Simulation summary

compound; symmetry; system; functional; result
Er3InN; Pm-3m; wavelength: 555, thickness: 200; GGA-PBEsol; "smallest eigenvalue of the plasma frequency tensor 3.34 eV; ωp,mid/ωp,max (principal values) 1; photon-energy span of the optically clear window above the lowest-lying plasmon mode 0.29 eV; reflectivity at 555 nm 59 %; plasmonic FOM (−Re ε/Im ε) at 555 nm 0.13; CIE L* 80.8"
tetragonal Ca₁₁Bi₂O₁₁; I4/mmm, No. 139; -; r2SCAN meta-GGA; "smallest eigenvalue of the plasma frequency tensor 0.00 eV; ωp,mid/ωp,max (principal values) 1; α_sol (flat surface) 50 %; T_vis (daylight, 10 nm thick film) 84 %; plasmonic FOM (−Re ε/Im ε) at 633 nm 0.10; reflectivity at 633 nm 53 %"
orthorhombic Cu₂In₆O₅Br₅; Immm, No. 71; -; r2SCAN meta-GGA; "smallest eigenvalue of the plasma frequency tensor 0.32 eV; ωp,mid/ωp,max (principal values) 0.88; α_sol (flat surface) 70 %; plasmonic FOM (−Re ε/Im ε) at 555 nm 0.00; reflectivity at 555 nm 14 %"
LaPd5; P6/mmm; wavelength: 633, thickness: 10; GGA-PBEsol; "smallest eigenvalue of the plasma frequency tensor 3.75 eV; ωp,mid/ωp,max (principal values) 0.80; reflectivity at 633 nm 60 %; plasmonic FOM (−Re ε/Im ε) at 633 nm 0.13; CIE L* 82; CIE a* -1"